Compound	Symmetry	Functional	Result
tetragonal TiIrPtZn	I-4m2	r2SCAN	λ 0.24; proportion of the total e-ph coupling strength λ carried by the three lowest-lying branches 39 %; SC transition temperature (Tc) 0.00 K; anisotropic superconducting transition temperature 0.00 K; electronic specific heat coefficient γ including electron-phonon enhancement 3.8 mJ/(K² mol of formula units); total DOS at the Fermi level (both spins) 0.32 per eV per atom
tetragonal ZrSiSe	P4/nmm	r2SCAN	λ 0.08; proportion of the total e-ph coupling strength λ carried by the three lowest-lying branches 21 %; SC transition temperature (Tc) 0.00 K; anisotropic superconducting transition temperature 0.00 K; electronic specific heat coefficient γ including electron-phonon enhancement 0.55 mJ/(K² mol of formula units); total DOS at the Fermi level (both spins) 0.07 per eV per atom
trigonal HfZr2C3	P-3m1	r2SCAN	λ 0.19; proportion of the total e-ph coupling strength λ carried by the three lowest-lying branches 16 %; SC transition temperature (Tc) 0.00 K; anisotropic superconducting transition temperature 0.00 K; electronic specific heat coefficient γ including electron-phonon enhancement 2.1 mJ/(K² mol of formula units); total DOS at the Fermi level (both spins) 0.13 per eV per atom
tetradymite-type Hf2PTe2	R-3m	r2SCAN	λ 0.38; proportion of the total e-ph coupling strength λ carried by the three lowest-lying branches 38 %; SC transition temperature (Tc) 0.16 K; anisotropic superconducting transition temperature 0.17 K; T_c^McMillan 0.18 K; Allen-Dynes superconducting critical temperature 0.18 K
hexagonal TmPt2Sn	P6_3/mmc	r2SCAN	λ 0.32; proportion of the total e-ph coupling strength λ carried by the three lowest-lying branches 16 %; SC transition temperature with 4f magnetism ignored 0.00 K; SC transition temperature including gap anisotropy in the absence of 4f moments 0.00 K; electronic specific heat coefficient γ including electron-phonon enhancement 5.1 mJ/(K² mol of formula units); total DOS at the Fermi level (both spins) 0.41 per eV per atom
hexagonal ErPtSn	P-62m	r2SCAN	λ 0.22; proportion of the total e-ph coupling strength λ carried by the three lowest-lying branches 37 %; SC transition temperature with 4f magnetism ignored 0.00 K; SC transition temperature including gap anisotropy in the absence of 4f moments 0.00 K; electronic specific heat coefficient γ including electron-phonon enhancement 2.5 mJ/(K² mol of formula units); total DOS at the Fermi level (both spins) 0.29 per eV per atom
tetragonal BaAuGe3	I4mm	PBEsol + spin-orbit coupling	λ 0.36; proportion of the total e-ph coupling strength λ carried by the three lowest-lying branches 23 %; SC transition temperature (Tc) 0.00 K; anisotropic superconducting transition temperature 0.10 K; electronic specific heat coefficient γ including electron-phonon enhancement 4.0 mJ/(K² mol of formula units); total DOS at the Fermi level (both spins) 0.25 per eV per atom
orthorhombic CaSn	Cmcm	PBEsol + spin-orbit coupling	λ 0.40; proportion of the total e-ph coupling strength λ carried by the three lowest-lying branches 40 %; SC transition temperature (Tc) 0.21 K; anisotropic superconducting transition temperature 0.23 K; T_c^McMillan 0.25 K; Allen-Dynes superconducting critical temperature 0.25 K
inverse Heusler Fe2CoGe	-	PBEsol	spin-resolved e-ph coupling parameter λ (minority spin) 0.11; minority-spin transport electron-phonon coupling constant 0.11
cubic TbOsGa3	Pm-3m	r2SCAN	λ 0.52; proportion of the total e-ph coupling strength λ carried by the three lowest-lying branches 14 %; SC transition temperature with 4f magnetism ignored 1.1 K; SC transition temperature including gap anisotropy in the absence of 4f moments 1.3 K; superconducting transition temperature from the McMillan equation without 4f moments 1.3 K; critical temperature T_c from the Allen–Dynes formula with the 4f electrons treated as nonmagnetic 1.3 K
YNi2GaSi	P4/nmm	r2SCAN	λ 0.43; proportion of the total e-ph coupling strength λ carried by the three lowest-lying branches 26 %; SC transition temperature (Tc) 0.49 K; anisotropic superconducting transition temperature 0.53 K; T_c^McMillan 0.57 K; Allen-Dynes superconducting critical temperature 0.57 K
tetragonal YIrSi3	I4mm	PBEsol + spin-orbit coupling	λ 0.38; proportion of the total e-ph coupling strength λ carried by the three lowest-lying branches 28 %; SC transition temperature (Tc) 0.21 K; anisotropic superconducting transition temperature 0.23 K; T_c^McMillan 0.25 K; Allen-Dynes superconducting critical temperature 0.26 K